{"compound": "P21/c LaTaO4(001) on Pm-3m SrTiO3(110), fit 2", "method": "r2SCAN+rVV10 with HSE06 band edges", "E_v(LaTaO₄) - E_v(SrTiO₃) [eV]": 0.683, "E_c(LaTaO₄) - E_c(SrTiO₃) [eV]": 2.35}